Computed values

- rubidium strontium nickel fluoride (Rb3SrNi2F9) in P-3m1: r²SCAN+U formation energy per atom -2.98 eV per atom
- barium strontium cadmium oxide (BaSr2CdO4) in Cmcm: r²SCAN electron DOS effective mass 0.45 m₀, effective DOS N_c (T = 300 K) 7.5e+18 cm^-3, energy separation between the two lowest conduction bands 0.68 eV, m_h* 7.8 m₀, density-of-states mass m_d* for holes 12 m₀, valence band effective density of states N_v at room temperature 1.1e+21 cm^-3
- double perovskite La2MgIrO6: r²SCAN electron m* at 17° relative to the c axis 1.8 m₀, effective mass of electrons at an angle of 17° to the normal of the (100) plane 5.9 m₀, electron mass parallel to the b-axis 14 m₀
- D03 Fe3Ga in Fm-3m: AM05 N(E) within ~0.4 eV of E_F 0.981 states/eV per atom, degree of spin polarisation around E_F -40.29 %, largest atomic spin magnetic moment 2.453 μ_B [observed: ordered moment = 2.18 μB (for Fe, 298 K, site D)]